{"formula": "BaBe2As2", "sg": "I4/mmm", "xc": "r2SCANh", "unit-cell volume (Z = 2) [Å³]": 197.5, "volume per atom [Å³]": 19.75}
{"formula": "CsRhSnO4", "sg": "Pmmn", "xc": "r2SCAN+rVV10", "unit cell volume [Å³]": 467.9, "number of atoms in the cell": 28}